Simulation summary

* GaIn₃Se₄ (space group I-42m): LDA cell volume 392.3 Å³, number of formula units Z 2